Computed values

With DFT-r2SCAN, we obtain for cubic Ca₆O₈Pt [No. 225] a vibrational frequency with the highest IR intensity of 342 cm-1, an absolute infrared intensity of the most intense band of 5060 km/mol, a combined IR intensity of all vibrational modes of 8886 km/mol and a highest LO frequency of the IR-active modes of 582 cm-1.